| Compound | System | Theory | Remark | Result |
|---|---|---|---|---|
| ilmenite-type SnTiO3 | Ti vacancy defect (Vac_Ti) | HSE | further charges may be stable | (−3/−4) thermodynamic transition level above the valence band edge 0.23 eV; (−3/−4) thermodynamic transition level below the conduction band edge 1.66 eV |
| tetradymite-type Bi2TeSe2 | Se vacancy defect (Vac_Se) | HSE | - | (+2/0) thermodynamic transition level above the valence band edge 0.96 eV; (+2/0) thermodynamic transition level below the conduction band edge 0.24 eV |